compound & symmetry & method & remark & result \\
\hline
tetragonal MnZn4Cd2 & I4/mmm & DFT (PBEsol) & not the ground state & volume of the unit cell (14 atoms) 224.6 Å³ \\
NbVN2 & Pmma & MACE-MPA-0 (machine-learned potential) & - & volume of the unit cell (Z = 2) 78.09 Å³ \\
trigonal B2Al4N5As & P3m1 & DFT (PBEsol) & - & volume of the unit cell (Z = 1) 125.6 Å³ \\
rhombohedral Ca3Bi2 & R-3 & DFT (PBEsol) & - & volume of the unit cell (hexagonal axes) 1502 Å³; number of formula units Z 9 \\
hexagonal Ti2Co3Si & P63/mmc & MACE-MPA-0 (machine-learned potential) & - & volume of the unit cell 147.2 Å³; number of atoms in the cell 12 \\
rhombohedral InGaZnO4 & R3m & DFT (PBEsol) & - & volume of the unit cell (hexagonal axes) 244.5 Å³; number of formula units Z 3 \\
MgC2 & P42/mnm & rev-vdW-DF2 & - & volume of the unit cell (Z = 2) 76.44 Å³; volume per atom 12.74 Å³ \\
tetragonal V2B & I4/mcm & DFT (PBEsol) & - & volume of the unit cell 122.8 Å³; number of atoms in the cell 12 \\
tetragonal Ta3Mo3N4 & P4mm & DFT (PBE) & - & volume of the unit cell (Z = 1) 117.2 Å³ \\
tetragonal InP & P42/mnm & DFT (PBEsol) & - & volume of the unit cell (8 atoms) 214.3 Å³ \\
alpha-nitrogen (N) & - & HSE06+D3(BJ) & - & volume of the unit cell (8 atoms) 183.4 Å³ \\
orthorhombic V6CrPt & Amm2 & DFT (r2SCAN) & - & volume of the unit cell 212.0 Å³; number of formula units Z 2; volume per atom 13.25 Å³ \\
tetragonal LiLa2AuO2Te2 & P-4m2 & DFT (PBEsol) & - & volume of the unit cell (8 atoms) 167.2 Å³; volume per atom 20.90 Å³ \\
rhombohedral CaCO3 & R32 & DFT (r2SCAN) & - & volume of the unit cell (hexagonal axes) 186.4 Å³; number of formula units Z 3 \\
beta-PbO2 & P42/mnm & B3LYP & - & volume of the unit cell (Z = 2) 86.90 Å³ \\
KMnH3 & P63/mmc & DFT (r2SCAN) & - & volume of the unit cell (10 atoms) 145.3 Å³; volume per atom 14.53 Å³ \\
hexagonal CuIn2GeO6 & P-6m2 & DFT (LDA) & - & volume of the unit cell 113.8 Å³; number of atoms in the cell 10; volume per atom 11.38 Å³ \\
monoclinic Ta3Nb3C2N4 & Cm & PET-OMat-S (machine-learned potential) & - & volume of the unit cell 263.3 Å³; number of atoms in the cell 24 \\
NaSn2Te3 & Immm & DFT (PBEsol) & - & volume of the unit cell 359.3 Å³; number of formula units Z 2 \\
trigonal Pb2HgS2Se & P-3m1 & hybrid DFT (HSE06) & - & volume of the unit cell (Z = 1) 152.2 Å³ \\
tetragonal Pd4SeO3 & I-42m & DFT (PBEsol) & - & volume of the unit cell 228.8 Å³; number of formula units Z 2 \\
orthorhombic HgCd2Se2S & Cmc21 & HSEsol & - & volume of the unit cell 645.8 Å³; number of atoms in the cell 24 \\
cubic Mg2C & Fm-3m & PET-MAD-S 1.6 (machine-learned potential) & - & volume of the unit cell 160.8 Å³; number of formula units Z 4 \\
orthorhombic Ag2ZnTeI2 & Imm2 & r2SCAN+rVV10 & - & volume of the unit cell 1153 Å³; number of atoms in the cell 36; volume per atom 32.02 Å³ \\
rhombohedral Zr2AuIn3 & R-3m & SOGGA11 & - & volume of the unit cell (hexagonal axes) 399.7 Å³; number of atoms in the cell 18; volume per atom 22.20 Å³ \\
orthorhombic SrF2 & Pnnm & DFT (PBEsol) & - & volume of the unit cell 115.2 Å³; number of formula units Z 2; volume per atom 19.20 Å³ \\
orthorhombic SrB4O7 & Pmn21 & DFT (r2SCAN) & - & volume of the unit cell 201.1 Å³; number of formula units Z 2 \\
rock-salt LaSb & Fm-3m & DFT (PBE) & - & volume of the unit cell 280.5 Å³; number of formula units Z 4 \\
trigonal In2Ga4P3Sb3 & P3m1 & DFT (r2SCAN) & - & volume of the unit cell 315.6 Å³; number of atoms in the cell 12; volume per atom 26.30 Å³ \\
hexagonal Ca2Hg2SiGe & P-6m2 & DFT (LDA) & - & volume of the unit cell (6 atoms) 132.6 Å³ \\
monoclinic Na2TiOS2 & P21/c & r2SCAN+rVV10 & - & volume of the unit cell 481.7 Å³; number of atoms in the cell 24; volume per atom 20.07 Å³ \\
MgSc4Te4Se & R3m & r2SCAN+rVV10 & - & volume of the unit cell (hexagonal axes) 727.8 Å³; number of atoms in the cell 30 \\